Simulation summary

| crystal | symmetry | theory | result |
|---|---|---|---|
| tetragonal MgCo3Zn2 | P4/mmm | r2SCAN meta-GGA | conventional cell volume (Z = 2) 157.7 Å³; volume per atom 13.14 Å³ |
| orthorhombic Y3Pd3Ga8 | Immm | r2SCAN meta-GGA | conventional cell volume 504.8 Å³; number of formula units Z 2; volume per atom 18.03 Å³ |
| tetragonal Co6LiZnGa4 | I4/mmm | DFT (PBEsol) | conventional cell volume (Z = 2) 269.8 Å³; volume per atom 11.24 Å³ |
| orthorhombic CoSi | Pnma | r2SCAN meta-GGA | conventional cell volume (8 atoms) 90.79 Å³ |
| hexagonal TaVSi | P-62m | DFT (PBEsol) | conventional cell volume 129.0 Å³; number of formula units Z 3 |
| tetragonal K2SnCl4I2 | I4/mmm | MACE-MPA-0 (machine-learned potential) | conventional cell volume (18 atoms) 635.1 Å³ |
| monoclinic CdVF4 | P2/c | r2SCAN+U | conventional cell volume (Z = 2) 163.2 Å³; volume per atom 13.60 Å³ |
| tetragonal CaNi4Al2 | P4_2/mnm | r2SCAN meta-GGA | conventional cell volume (14 atoms) 196.7 Å³ |
| trigonal Sc2O2Se | P-3m1 | HSEsol | conventional cell volume 69.50 Å³; number of atoms in the cell 5; volume per atom 13.90 Å³ |
| tetragonal Sr2NiIrO6 | I4/m | r2SCAN meta-GGA | conventional cell volume 241.4 Å³; number of atoms in the cell 20 |
| orthorhombic BaSrTi2O6 | Imm2 | r2SCAN meta-GGA | conventional cell volume (20 atoms) 249.5 Å³ |
| trigonal In4Ga2N5As | P3m1 | rev-vdW-DF2 | conventional cell volume 194.7 Å³; number of atoms in the cell 12 |
| orthorhombic ordered Ge0.5Si0.5O2 | Cmmm | BLYP | conventional cell volume (12 atoms) 109.6 Å³ |
| InSb3S2Te4 | Pm | PET-OMAD-S+D3(BJ) (machine-learned potential) | conventional cell volume (Z = 1) 270.7 Å³ |
| orthorhombic NbMoN2 | Pmm2 | DFT (PBE) | conventional cell volume 42.10 Å³; number of atoms in the cell 4 |
| GeSi2O6 | P42/mnm | r2SCAN meta-GGA | conventional cell volume (Z = 2) 149.0 Å³ |